Q: What does r2SCAN+SOC give for L12 NbAl3?
A: The unit-cell volume is 62.54 Å³ and the number of atoms in the cell is 4.

Task: estimate the EAM (force field) result for WPtAg (P4/nmm, no. 129).
Answer: conventional cell volume 98.14 Å³ and number of atoms in the cell 6

Q: What does r2SCAN+rVV10 give for SrPb2SnBr8 (P2/m)?
A: The unit cell volume (12 atoms) is 431.4 Å³.

Task: estimate the PET-OMat-S (machine-learned potential) result for Ti2CS (P63/mmc).
Answer: unit cell volume (Z = 2) 100.0 Å³

Task: estimate the MACE-MPA-0 (machine-learned potential) result for PrCuO2 (R-3m, no. 166).
Answer: volume of the unit cell (hexagonal axes, 12 atoms) 215.2 Å³

Task: estimate the r2SCAN result for LiMg2Au (F-43m, no. 216).
Answer: cell volume V 278.9 Å³ and number of atoms in the cell 16

Q: What does r2SCAN give for Sn5Ge4 (P-3, no. 147)?
A: The cell volume V is 1605 Å³, the number of atoms in the cell is 54 and the volume per atom is 29.73 Å³.

Q: What does PET-OMAD-S (machine-learned potential) give for CsCuS2 (Cmcm, no. 63)?
A: The conventional cell volume (Z = 4) is 539.1 Å³.

Task: estimate the r2SCAN result for LiBe4H3(BH4)6 (P42, no. 77).
Answer: cell volume V (Z = 2) 822.3 Å³

Q: What does PBEsol give for Ag6N2O6SeS (R3)?
A: The volume of the unit cell (hexagonal axes, 48 atoms) is 690.4 Å³.

Q: What does r2SCAN give for InGaAlP3 (Pmm2)?
A: The volume of the conventional unit cell is 264.1 Å³, the number of formula units Z is 2 and the volume per atom is 22.01 Å³.

Task: estimate the SOGGA11 result for Cu2SrGeS4 (I-42m, no. 121).
Answer: unit cell volume (Z = 2) 324.2 Å³

Q: What does GAM give for MoSnO4 (P213)?
A: The unit cell volume is 445.6 Å³ and the number of formula units Z is 4.

Q: What does PBEsol give for wurtzite LiCl?
A: The cell volume V (Z = 2) is 80.56 Å³.

Q: What does PBEsol give for D022 TaAl3?
A: The unit-cell volume is 124.6 Å³ and the number of atoms in the cell is 8.

Task: estimate the r2SCAN result for YMg4Pd (Cmcm).
Answer: volume of the unit cell 542.6 Å³ and number of formula units Z 4

Q: What does rigid-ion Morse (force field) give for gamma-Ca2SiO4?
A: The unit cell volume (28 atoms) is 387.9 Å³ and the volume per atom is 13.85 Å³.

Q: What does MACE-MPA-0 (machine-learned potential) give for Sn4BiAsP (P21/m, no. 11) (remark: doubtful: it relaxed to a cell whose proportions differ from the given one's by over 8%)?
A: The volume of the conventional unit cell (Z = 2) is 376.5 Å³ and the volume per atom is 26.90 Å³.

Q: What does PBE+D3(BJ) give for Zn4S3Se (P3m1, no. 156)?
A: The unit cell volume (8 atoms) is 161.0 Å³.

Task: estimate the r2SCAN result for CsTa26Nb4S4 (I4/mmm, no. 139).
Answer: unit cell volume 1348 Å³, number of formula units Z 2 and volume per atom 19.25 Å³

Task: estimate the r2SCAN result for Ba5Ta2O10 (Pm, no. 6).
Answer: volume of the conventional unit cell (Z = 1) 293.2 Å³ and volume per atom 17.25 Å³

Task: estimate the PBEsol result for CoMnSb (I-4m2, no. 119) (remark: not the ground state).
Answer: unit-cell volume 95.47 Å³ and number of formula units Z 2

Q: What does PET-MAD-S 1.6 (machine-learned potential) give for Cs3RbLi2P2 (Pm)?
A: The cell volume (8 atoms) is 273.9 Å³ and the volume per atom is 34.24 Å³.

Task: estimate the PET-MAD-S 1.6 (machine-learned potential) result for CdAlS2F (P4/mmm, no. 123).
Answer: cell volume V (Z = 1) 80.85 Å³ and volume per atom 16.17 Å³